PBEsol predicts that triclinic AlTeSe in P1, no. 1 has a ΔEf of -0.4 eV atom⁻¹.
PET-OMat-S (machine-learned potential) predicts that TiIr2Ga in P4/mmm has a cell volume per atom of 15 Å3/atom.
r2SCAN+rVV10 gives orthorhombic TlPbGaS3 in Cmcm, no. 63 an energy offset between the first and second valence bands of 0.21 eV.
r2SCAN with HSE06 band edges gives hydrogen in an interstitial position (H_i) in tetragonal AgZn2GaO4 in I-42m, no. 121 (in equilibrium with the phases into which the crystal would decompose) a defect formation energy of the 0 charge state for EF at the valence band edge of 1.39 eV.
r2SCAN+U gives FeSnSbO6 in P42nm an E above hull of 0.0 meV atom⁻¹, a ρ_calc of 6.34 g/cc and a DFT+SOC formation energy of -1.783 eV atom⁻¹.
r2SCAN+rVV10 predicts that the hexagonal La (0001)/NiS (11-20) interface has a separation work of 3.75 J/m2, a shortest film–substrate distance of 2.61 Å and a contact potential difference Φ(film) − Φ(substrate) of -1.98 eV.
GW (G0W0@r2SCAN) predicts that cubic PtIn6Ga2O8 in Fm-3m, no. 225 has a computed direct band gap of 1.78 eV, a QP weight at the VBM of 0.77, a renormalisation factor Z at the conduction-band minimum of 0.81, a computed band gap with SOC of 1.67 eV and a computed smallest direct gap including spin–orbit coupling (SOC) of 1.67 eV.
r2SCAN predicts that tetragonal Sr2FeCrAsO3 in P4/nmm, no. 129 has a total magnetic moment per atom of 0.0 Bohr magnetons per atom.
r2SCAN+rVV10 predicts that orthorhombic In2TeCl in Pmmn, no. 59 has a Te-site Vzz of 25.0 ×10²¹ V/m², a quadrupole asymmetry parameter for tellurium of 0.10, a Cl-site Vzz of -0.58 ×10²¹ V/m², a quadrupole asymmetry parameter for chlorine of 0.82, a modulus of the chlorine nuclear quadrupole coupling e²Qq/h of 1.14 MHz and a highest NQR transition frequency for Cl of 0.629 MHz.
r2SCAN gives monoclinic Ca2Ru2BP2 in C2/m, no. 12 a Drude plasma energy ħΩ_p of 3.68 eV, an RMS Fermi velocity of 5.68 ×10⁵ m/s, a resistivity–mean free path product (ρλ) of 21.2 ×10⁻¹⁶ Ω m², a plasma frequency along the direction where it is lowest of 1.55 eV, a maximum plasma energy ħω_p of 5.60 eV and a figure of merit ρλ along the optimal transport axis of 9.18 ×10⁻¹⁶ Ω m².
r2SCAN gives monoclinic KZr(HPO4)(PO4) in P2/c, no. 13 a Zr-site Vzz of -1.15 ×10²¹ V/m², a quadrupole asymmetry parameter for zirconium of 0.34, a modulus of the zirconium nuclear quadrupole coupling e²Qq/h of 4.90 MHz, a highest NQR transition frequency for Zr of 1.44 MHz, a H-site Vzz of 1.66 ×10²¹ V/m² and a quadrupole asymmetry parameter for hydrogen of 0.16.
r2SCAN+rVV10 with HSE06 band edges gives yttrium incorporated on the molybdenum sublattice (YMo) in molybdenite (MoS2) in P6_3/mmc, no. 194 (in the growth that favours it most) (remark: further charges may be stable) a defect formation energy of the +1 charge state for EF at the valence band edge of 4.69 eV, a defect formation energy of the 0 charge state for EF at the valence band edge of 3.98 eV and a defect formation energy of the -1 charge state for EF at the valence band edge of 4.13 eV.
r2SCAN predicts that orthorhombic Sr3SiP4 in Pnma, no. 62 has a C11 of 89.1 GPa, a C12 of 36.6 GPa, a C13 of 14.1 GPa, a C22 of 106 GPa, a C23 of 27.8 GPa and a C33 of 89.5 GPa.
a dielectric-dependent hybrid with spin–orbit coupling gives La0.5Bi0.5InO3/Ba0.5Pb0.5ZrO3 on a (001) Ba0.5Pb0.5ZrO3 substrate a valence band offset ΔEv (positive if lower in the second layer) of 0.202 eV, a computed band gap of the first layer of 3.952 eV and a computed band gap of the second layer of 4.388 eV.
r2SCAN gives Y2NbIr3 in P63/mmc an interband imaginary permittivity ε″ at 3 eV of 18 and an interband imaginary permittivity ε″ at 5 eV of 9.8.
r2SCAN+rVV10 gives Nb7Ge in I4/mmm (+3% uniaxial strain along [110]) a D(E) averaged from about 0.2 eV below to about 0.2 eV above EF of 1.099 states/eV per atom.